With DFT-PBEsol, we obtain for Al substituting for Co (site 3 of 4) in Co4Ni3Cu3 [P3m1] (8.33% Al) a density of states within about 0.4 eV of the Fermi energy of 1.031 states/eV per atom, a spin polarization near the Fermi level of -56.44 %, a net magnetic moment of the simulation cell (spin only) of 20.97 Bohr magnetons and a largest atomic spin magnetic moment of 1.649 Bohr magnetons. Calculations on In3Al3AsN4Sb [Cm] with DFT-HSE06 (remark: doubtful) yield a density of states within about 0.4 eV of the Fermi energy of 0.183 states/eV per atom. Calculations on a selenium-for-antimony substitution (SeSb) (next to 1 Ga and 3 In) in InGa2AsSb2 [P3m1] (1 in 8) with DFT (LDA) yield a density of states within about 0.4 eV of the Fermi energy of 0.155 states/eV per atom. With r2SCAN+SOC, we obtain for Ba3Sr2Al5Sn [P-6m2] a density of states within about 0.4 eV of the Fermi energy of 0.406 states/eV per atom. With DFT-PBEsol, we obtain for Ta substituting for Sb in rhombohedral Sb [R-3m] (1 in 54) a density of states within about 0.4 eV of the Fermi energy of 0.335 states/eV per atom. Calculations on a manganese-for-ruthenium substitution (MnRu) in Ta5Ru [P4/mmm] (1 in 4) with DFT-HSE06 yield a density of states within about 0.4 eV of the Fermi energy of 0.600 states/eV per atom. Calculations on NbMo3S7Se [Pm] with vdW-DF-cx (remark: doubtful) yield a density of states within about 0.4 eV of the Fermi energy of 0.277 states/eV per atom. With BEEF-vdW, we obtain for Re substituting for W (site 2 of 3) in W7Mo5 [Cmmm] (1 in 14) a density of states within about 0.4 eV of the Fermi energy of 0.601 states/eV per atom. Calculations on Ag2ZnSnS4 [P2] with DFT-r2SCAN yield a density of states within about 0.4 eV of the Fermi energy of 0.254 states/eV per atom and a configurational energy (P-42c ordering taken as zero) of 120.3 meV atom⁻¹. With r2SCAN+SOC, we obtain for Ru substituting for Sb in In4N2PSb [Amm2] (1 in 4) a density of states within about 0.4 eV of the Fermi energy of 0.183 states/eV per atom. With BEEF-vdW, we obtain for Cu2CdSnSeSTe2 [Cm] a density of states within about 0.4 eV of the Fermi energy of 0.194 states/eV per atom and an excess enthalpy over a mechanical mixture of Fmm2 Cu2CdSnSe2Te2 and Fmm2 Cu2CdSnS2Te2 of -2.059 meV atom⁻¹. Calculations on a neutral aluminum vacancy defect (VAl) (next to 8 Ag and 4 Al) in Ag6Al5 [Cm] (33-atom cell) with DFT-HSE06 yield a density of states within about 0.4 eV of the Fermi energy of 0.267 states/eV per atom. Calculations on CsCl-type NiAl with LDA (VWN) yield a density of states within about 0.4 eV of the Fermi energy of 0.439 states/eV per atom. Calculations on Ru6ZnSi5 [C2/m] with DFT-PBEsol yield a density of states within about 0.4 eV of the Fermi energy of 0.337 states/eV per atom. With HISS, we obtain for neutral antisite nickel on the silicon sublattice (NiSi) in E-phase TiNiSi (24-atom cell) a density of states within about 0.4 eV of the Fermi energy of 0.367 states/eV per atom. Calculations on ordered In0.5Ga0.5As [Fd-3m] with OFR2 yield a density of states within about 0.4 eV of the Fermi energy of 0.548 states/eV per atom.